DFT results

Within PET-MAD-S 1.6 (machine-learned potential), Ag2Te3 (#71) is found to have a volume of the unit cell of 289.2 Å³, a number of atoms in the cell of 10 and a volume per atom of 28.92 Å³.